At the optB88-vdW level, S<sub>4</sub>SnV in P-3m1 (remark: another spin order may be lower) shows a net magnetisation per formula unit of 1.01 Bohr magnetons. According to DFT (r2SCAN), Sc5Ge3 in P63/mcm has a net magnetisation per formula unit of 0.00 Bohr magnetons.